Simulation summary

vdW-DF-C09 gives AuNi (C2/m, monoclinic) a total spin moment per formula unit of 0.36 μB.

r²SCAN predicts that Pt3Sc2Si2 (Pbam, orthorhombic) has a net magnetic moment per f.u. of 0.00 Bohr magnetons.

PBEsol gives CrPPd (P-62m, hexagonal) a magnetic moment of 2.99 μB/formula unit.

r²SCAN gives Cs2HfF6 (P-3m1) a net moment per formula unit of 0.00 μB.